Calculations on Ge$_2$Pd$_2$Y [P4/nmm] with DFT (r2SCAN) yield a Poisson's ratio ν of 0.41, a mass density of 8.11 g/cm^3 and an inverse volume compressibility of 126 GPa.